First-principles data

compound & symmetry & functional & result \\
\hline
TiAg3 & Pm-3m & DFT (PBE) & unit-cell volume 72.29 Å³; number of formula units Z 1 \\
ScTi5 & P-62m & PET-MAD-S 1.6 (machine-learned potential) & unit-cell volume 111.3 Å³; number of atoms in the cell 6; volume per atom 18.56 Å³ \\
hexagonal cesium chromium trichloride & P63/mmc & DFT (PBE) & unit-cell volume 293.0 Å³; number of atoms in the cell 10 \\
Mg2CuPt3Zn6 & Imm2 & DFT (PBEsol) & unit-cell volume 374.5 Å³; number of atoms in the cell 24 \\
V3Ni20B6 & Fm-3m & DFT (PBE) & unit-cell volume (116 atoms) 1140 Å³; volume per atom 9.830 Å³ \\
KAuS2 & P4/mbm & hybrid DFT (HSE06) & unit-cell volume (Z = 2) 203.8 Å³ \\
magnesium orthogermanate & Fddd & r2SCAN+D3(BJ) & unit-cell volume (56 atoms) 614.3 Å³; volume per atom 10.97 Å³ \\
lanthanum sesquisulfide & I-42d & r2SCAN+rVV10 & unit-cell volume (80 atoms) 1994 Å³ \\
B11 TiAu & P4/nmm & DFT (PBEsol) & unit-cell volume 65.59 Å³; number of formula units Z 2; volume per atom 16.40 Å³ \\
V2Ga & Cmcm & PET-MAD-S 1.6 (machine-learned potential) & unit-cell volume (12 atoms) 163.1 Å³ \\
HfSiO4 & P2 & PET-OMAD-S (machine-learned potential) & unit-cell volume 333.4 Å³; number of formula units Z 3; volume per atom 18.52 Å³ \\
dehydroxylated pyrophyllite (Al2Si4O11) & - & SevenNet-l3i5+D3(BJ) (machine-learned potential) & unit-cell volume (Z = 1) 223.0 Å³ \\